Simulation summary

[r2SCAN + spin-orbit coupling] Suzuki-phase Na6MgBr8: E_g (r2SCAN+SOC) = 4.95 eV
[r2SCAN + spin-orbit coupling] KNaSe (space group Pnma): E_g (r2SCAN+SOC) = 2.73 eV
[r2SCAN + spin-orbit coupling] CdSO3-II: E_g (r2SCAN+SOC) = 3.95 eV
[r2SCAN + spin-orbit coupling] Mg3(TeO3)2Br2 (space group C2/m): E_g (r2SCAN+SOC) = 3.69 eV
[r2SCAN + spin-orbit coupling] K3PtH5 (space group P4/mbm): E_g (r2SCAN+SOC) = 3.44 eV
[r2SCAN + spin-orbit coupling] K4Au6S5 (space group P-62c): E_g (r2SCAN+SOC) = 1.65 eV
[r2SCAN + spin-orbit coupling] ordered Zr0.5Ti0.5Se2 (space group C2/m): E_g (r2SCAN+SOC) = 0.00 eV
[r2SCAN + spin-orbit coupling] C14H9Cl2N (space group P-1): E_g (r2SCAN+SOC) = 2.69 eV